Simulation summary

| Crystal | Symmetry | Method | Color coordinate L* | Colour parameter a* | CIELAB yellow-blue coordinate b* | Colour coordinate C* (CIELAB) |
|---|---|---|---|---|---|---|
| Ti2Pd3Au6 | C2/m | r²SCAN | 80 | 0.00 | -6 | 6 |
| ScNi4Sn6 | I-42m | r²SCAN | 80 | 0.00 | 4 | 4 |
| thallium metal (Tl) | #194 | r²SCAN | 91 | 1 | -3 | 3 |
| Ag₅AsO₆ | #12 | r²SCAN | 47 | 3 | 1 | 4 |
| intermetallic Ca₂Pd₇Al₁₂ | #174 | r²SCAN | 79 | 2 | 6 | 6 |
| Y₂RhSi₂ (yttrium rhodium silicide) | #127 | r²SCAN | 74 | -1 | -2 | 2 |
| SrAu₂P (strontium gold phosphide) | #119 | r²SCAN | 63 | 5 | -20 | 20 |
| intermetallic La₃Au₂Ga₄ | #12 | r²SCAN | 79 | 3 | 4 | 5 |
| intermetallic YRh₄Zn₈ | #139 | r²SCAN | 74 | 2 | -1 | 2 |
| intermetallic ScPdPtCu | #216 | r²SCAN | 77 | 5 | 4 | 6 |
| TiCr3Ge2C2 | P3m1 | r²SCAN | 76 | 1 | 0.00 | 1 |
| intermetallic Y₂MgPd₃Al₄ | #115 | r²SCAN | 80 | 6 | 18 | 19 |